Calculated properties

OsCo2Cr in #63 | r²SCAN | small-sphere absorption in water over the 400–700 nm range: 6.6 μm²/μm³ | small-sphere absorption in water over the 700–1350 nm range: 2.4 μm²/μm³
Zn4AuMg in #216 | r²SCAN | small-sphere absorption in water over the 400–700 nm range: 7.3 μm²/μm³ | small-sphere absorption in water over the 700–1350 nm range: 2.6 μm²/μm³
La4Ca2Sb3N2 in #139 | r²SCAN+rVV10 | small-sphere absorption in water over the 400–700 nm range: 7.1 μm²/μm³ | small-sphere absorption in water over the 700–1350 nm range: 2.7 μm²/μm³
Pd2SnTe in P-6m2 | r²SCAN | small-sphere absorption in water over the 400–700 nm range: 19 μm²/μm³ | small-sphere absorption in water over the 700–1350 nm range: 4.1 μm²/μm³
Zn4CuPd3Sr2 in #115 | r²SCAN | small-sphere absorption in water over the 400–700 nm range: 29 μm²/μm³ | small-sphere absorption in water over the 700–1350 nm range: 3.9 μm²/μm³
Pb2HgY in #123 | r²SCAN | small-sphere absorption in water over the 400–700 nm range: 15 μm²/μm³ | small-sphere absorption in water over the 700–1350 nm range: 3.4 μm²/μm³
PtIn2 in Fm-3m | r²SCAN | small-sphere absorption in water over the 400–700 nm range: 27 μm²/μm³ | small-sphere absorption in water over the 700–1350 nm range: 1.9 μm²/μm³
Pt2YCa in #123 | r²SCAN | small-sphere absorption in water over the 400–700 nm range: 30 μm²/μm³ | small-sphere absorption in water over the 700–1350 nm range: 6.1 μm²/μm³
Pb3CuHf5 in #193 | r²SCAN | small-sphere absorption in water over the 400–700 nm range: 12 μm²/μm³ | small-sphere absorption in water over the 700–1350 nm range: 5.9 μm²/μm³
GaMgCaSr in #216 | r²SCAN | small-sphere absorption in water over the 400–700 nm range: 25 μm²/μm³ | small-sphere absorption in water over the 700–1350 nm range: 7.0 μm²/μm³
Pt3ScLa2Si4 in #115 | r²SCAN | small-sphere absorption in water over the 400–700 nm range: 17 μm²/μm³ | small-sphere absorption in water over the 700–1350 nm range: 6.9 μm²/μm³
RhLa2Se in #166 | r²SCAN+rVV10 | small-sphere absorption in water over the 400–700 nm range: 12 μm²/μm³ | small-sphere absorption in water over the 700–1350 nm range: 7.7 μm²/μm³
Rh4Mg4Ca5 in #87 | r²SCAN | small-sphere absorption in water over the 400–700 nm range: 22 μm²/μm³ | small-sphere absorption in water over the 700–1350 nm range: 5.8 μm²/μm³
copper manganite in #141 | r²SCAN+U | small-sphere absorption in water over the 400–700 nm range: 21 μm²/μm³ | small-sphere absorption in water over the 700–1350 nm range: 9.6 μm²/μm³
NbY3N4 in #65 | r²SCAN | small-sphere absorption in water over the 400–700 nm range: 22 μm²/μm³ | small-sphere absorption in water over the 700–1350 nm range: 17 μm²/μm³
Zn15Ag2Zr2 in #166 | r²SCAN | small-sphere absorption in water over the 400–700 nm range: 11 μm²/μm³ | small-sphere absorption in water over the 700–1350 nm range: 5.2 μm²/μm³
CuNb5 in #65 | r²SCAN | small-sphere absorption in water over the 400–700 nm range: 12 μm²/μm³ | small-sphere absorption in water over the 700–1350 nm range: 3.1 μm²/μm³
Cu2Y3B2N3 in #139 | r²SCAN | small-sphere absorption in water over the 400–700 nm range: 20 μm²/μm³ | small-sphere absorption in water over the 700–1350 nm range: 14 μm²/μm³
Au2ZrGa in Fm-3m | r²SCAN | small-sphere absorption in water over the 400–700 nm range: 18 μm²/μm³ | small-sphere absorption in water over the 700–1350 nm range: 3.2 μm²/μm³
La2Ag3AuSn4 in P-4m2 | r²SCAN | small-sphere absorption in water over the 400–700 nm range: 16 μm²/μm³ | small-sphere absorption in water over the 700–1350 nm range: 5.9 μm²/μm³
Ti2WGe2 in P4/mbm | r²SCAN | small-sphere absorption in water over the 400–700 nm range: 13 μm²/μm³ | small-sphere absorption in water over the 700–1350 nm range: 5.2 μm²/μm³
SnAgTe2 in #166 | r²SCAN+rVV10 | small-sphere absorption in water over the 400–700 nm range: 7.8 μm²/μm³ | small-sphere absorption in water over the 700–1350 nm range: 4.7 μm²/μm³
ordered Ta0.5Nb0.5B in #38 | r²SCAN | small-sphere absorption in water over the 400–700 nm range: 15 μm²/μm³ | small-sphere absorption in water over the 700–1350 nm range: 4.6 μm²/μm³
Zn2Sr in #194 | r²SCAN | small-sphere absorption in water over the 400–700 nm range: 20 μm²/μm³ | small-sphere absorption in water over the 700–1350 nm range: 4.9 μm²/μm³